Simulation summary

* Sc4PS3 [I4/mmm]: r2SCAN elastic constant C11 251 GPa, elastic constant C12 33.6 GPa, elastic constant C13 35.5 GPa, elastic constant C33 227 GPa, elastic constant C44 48.4 GPa, elastic constant C66 47.7 GPa
* film of tetragonal TaP (001) on tetragonal Bi2MgO6 (110): r2SCAN+rVV10 shortest interatomic distance across the interface 1.97 Å, interface dipole -2.08 eV
* GeRuO3 [Cm]: r2SCAN ρ 7.32 g/cm3, energy above the lowest-energy combination of other phases 54 meV per atom, E_coh 5.13 eV/atom, density of states at the Fermi level 0.26 per eV per atom
* SnSe2 [I-42d]: r2SCAN and r2SCAN+rVV10 (remark: signs depend on the cell's orientation) electronic contribution to the Pockels coefficient r41 -5.74 pm/V, electronic contribution to the Pockels coefficient r63 -6.36 pm/V
* SrS2 [C2/c]: r2SCAN+rVV10 rigidity modulus 21.7 GPa, elastic modulus 56.3 GPa, Poisson's ratio 0.30, ρ 3.33 g/cm3, bulk modulus 46.0 GPa, universal anisotropy index A^U 0.73
* KCrSnSe4 [Pm]: r2SCAN+rVV10 b-axis hole mass m_h,b 0.39 mₑ, effective mass of holes in the a direction 1.7 mₑ, effective mass of holes along c* 43 mₑ
* ordered AlP0.625Sb0.375 [Pm], +2.25% biaxial strain in the (010) plane, other dimensions held: MACE-MPA-0+D3(BJ) (machine-learned potential) strain-induced change in total energy 13.50 meV per atom, mean in-plane stress σ_∥ (positive = tensile) 3.966 GPa
* LaIrZn [P-62m]: LDA (VWN) density of states within about 0.2 eV of the Fermi energy 0.480 states/eV per atom
* CaMn2F6 [P42/mnm]: r2SCAN+U single-axis rms displacement u_rms (Ca, 0 K) 0.050 Å, single-axis rms displacement u_rms (Mn, 0 K) 0.046 Å, single-axis rms displacement u_rms (F, 0 K) 0.069 Å
* CBr3F [Pnma]: r2SCAN+rVV10 b-axis hole mass m_h,b 1.6 mₑ, effective mass of holes in the a direction 9.2 mₑ, c-axis hole effective mass 12 mₑ
* ZnIn2GeN4 [I-42m]: derived from HSE06 and from an estimate of the branch point (r2SCAN) shifted branch-point energy relative to the conduction band minimum 0.36 eV
* CuCd2GaSe4 [I-4], on the lattice of CuCd2GaS4: HSE12s (remark: without LO-TO splitting) highest-frequency Γ mode without LO–TO splitting 305 cm-1